First-principles data

Within PET-MAD-S 1.6 (machine-learned potential), Nb5N6 in P63/mcm is found to have a unit cell volume (22 atoms) of 245.2 Å³.

SrSnO2 in P4mm was studied in DFT-r2SCAN (remark: doubtful: it relaxed to a cell whose proportions differ from the given one's by over 8%), where its unit cell volume equals 71.97 Å³ and its number of formula units Z equals 1.

LiTiCoGe in F-43m was studied in r2SCAN+rVV10, where its unit cell volume (16 atoms) equals 192.0 Å³.

Within PET-OMAD-S (machine-learned potential), CuAlTe2 in I-42d is found to have a unit cell volume (16 atoms) of 431.5 Å³.